DFT results

AuRhTe₂ (space group R3̄m) by r2SCAN+rVV10 → imaginary part of the dielectric constant due to interband transitions at 0.5 eV 0.08, imaginary part of the dielectric constant due to interband transitions at 0.75 eV 0.00, imaginary part of the dielectric constant due to interband transitions at 1 eV 0.68, imaginary part of the dielectric constant due to interband transitions at 1.25 eV 7.0, imaginary part of the dielectric constant due to interband transitions at 1.5 eV 14, imaginary part of the dielectric constant due to interband transitions at 2 eV 14
HfTiNi₂Cu₂Ga₂ (space group P4̄m2) by r²SCAN → imaginary part of the dielectric constant due to interband transitions at 3 eV 16, imaginary part of the dielectric constant due to interband transitions at 5 eV 12
CuRhO₃ (space group Cmmm) by r2SCAN+U → imaginary part of the dielectric constant due to interband transitions at 0.5 eV 8.7, imaginary part of the dielectric constant due to interband transitions at 0.75 eV 16, imaginary part of the dielectric constant due to interband transitions at 1 eV 11, imaginary part of the dielectric constant due to interband transitions at 1.25 eV 13, imaginary part of the dielectric constant due to interband transitions at 1.5 eV 11, imaginary part of the dielectric constant due to interband transitions at 2 eV 6.4
HfIrGa2 (space group Cmcm) by r²SCAN → imaginary part of the dielectric constant due to interband transitions at 0.5 eV 37, imaginary part of the dielectric constant due to interband transitions at 0.75 eV 23, imaginary part of the dielectric constant due to interband transitions at 1 eV 25, imaginary part of the dielectric constant due to interband transitions at 1.25 eV 21, imaginary part of the dielectric constant due to interband transitions at 1.5 eV 22, imaginary part of the dielectric constant due to interband transitions at 2 eV 20